- CaCd₂P₂ (space group P3̄m1, #164), bands: hse06, direction: fastest, kelvin: 600, field: 100, length: 50, height: 0.9: ensemble Monte Carlo (on r2SCAN's valleys corrected by HSE06, with an input set by hand) (remark: with an input chosen by hand) Monte Carlo electron mobility along the field at 600 K 320 cm²/Vs